DFT results

Formula  Symmetry  System  Functional  Remark  Electronic heat capacity coefficient γ [mJ/(mol K²)]
NbIrAl2  P4/mmm  -  PBEsol+DMFT  -  2.768
YCu2O4  I41/a  -  PBEsol+DMFT  -  18.781
Co3Ga2Ge  Cmmm  -  PBEsol+DMFT  -  32.982
Fe2AgS4  Fd-3m  -  PBEsol+DMFT  not the ground state  59.276
La2NiCuAs2  P-6m2  -  PBEsol+DMFT  -  13.422
Ti4NbCu3  P4/mmm  -  PBEsol+DMFT  -  51.944
ScMnSi  -  (100) film, about 8 Å thick (on the ordered crystal's own axes), with V for the outermost Mn  PBEsol+DMFT  -  10.494
NaLuRhSb  P-43m  -  PBEsol+DMFT  -  3.232
YRh2As2 (100) surface  P4/nmm  slab thickness = 4.2 Å  PBEsol+DMFT  -  9.420
Rh5Ni  P4/mmm  -  PBEsol+DMFT  -  26.736
DyNiIn2 (001) surface  Cmcm  slab thickness = 3.7 Å  PBEsol+DMFT  -  11.392
Ta6NiPt3  Amm2  -1.5% equibiaxial strain in (100)  PBEsol+DMFT  -  15.30
CaRuAsF (100) surface  P4/nmm  slab thickness = 8.1 Å  PBEsol+DMFT  -  4.616
TiTa2S2Se4  P3m1  -  PBEsol+DMFT  -  13.149
Ag2CuAlSe4  I-4  -  PBEsol+DMFT  -  17.792
TiSi2-type titanium digermanide (TiGe2)  -  -  PBEsol+DMFT  -  2.886